First-principles data

Calculations on ScTiCuZn (space group F-43m, no. 216) with r2SCAN yield a formation energy from the elements of -0.20 eV/atom.

With r2SCAN, we obtain for InSiP3 (space group Pnma) a C11 of 160 GPa, a C12 of 44.8 GPa, a C13 of 50.9 GPa, a C22 of 183 GPa, a C23 of 36.1 GPa and a C33 of 99.9 GPa.